compound	symmetry	system	theory	remark	result
xenotime-type HoAsO4	-	Ce atom occupying a Ho lattice site	r2SCAN with HSE06 band edges	-	emission linewidth at 300 K for hole capture by the 0 charge state 0.60 eV
Bi3LuO6	R-3	F atom occupying an O lattice site, site 18f at 0.02 0.17 0.87	r2SCAN with HSE06 band edges	-	emission linewidth at 300 K for hole capture by the 0 charge state 0.69 eV
HfEr2S5	Pnma	Zr atom occupying an Er lattice site	r2SCAN with HSE06 band edges	further charges may be stable	emission linewidth at 300 K for hole capture by the 0 charge state 0.27 eV
LaVO4	P21/c	interstitial V	r2SCAN with HSE06 band edges	-	emission linewidth at 300 K for hole capture by the +2 charge state 0.61 eV
Ti3Ca2O8	C2/m	interstitial H atom	r2SCAN with HSE06 band edges	further charges may be stable	emission linewidth at 300 K for hole capture by the 0 charge state 0.68 eV
B-Ta2O5	C2/c	Hf on Ta's site	r2SCAN with HSE06 band edges	-	luminescence band width at 300 K for capture of an electron by the defect with charge 0 0.67 eV
MgAs4	P41212	Se atom occupying an As lattice site, site 8b at 0.02 0.9 0.13	r2SCAN with HSE06 band edges	-	emission linewidth at 300 K for hole capture by the 0 charge state 0.35 eV
Cu2O	Pn-3m	F atom occupying an O lattice site	DFT-HSE06	-	luminescence band width at 300 K for capture of an electron by the defect with charge 0 0.20 eV